| Crystal | Space group | Method | Remark | Total spin moment per formula unit [μB] |
|---|---|---|---|---|
| DyTm$_{2}$Ru$_{2}$GaGe$_{2}$ | Cmcm | r²SCAN | 4f moments left out | 0.00 |
| CoOsF6 | R-3 | HSE06 | other calculations of this phase find no net moment | 3.00 |